Q: What does r²SCAN, with independent particles give for ScMnGe (P-62m)?
A: The film's extinction coefficient k at 248 nm is 2.00 and the film's refractive index n at 248 nm is 2.21.

Task: estimate the r²SCAN+rVV10, with independent particles result for Hg4TeSe3 (Pmn2_1).
Answer: film's extinction coefficient k at 248 nm 1.09 and film's refractive index n at 248 nm 1.80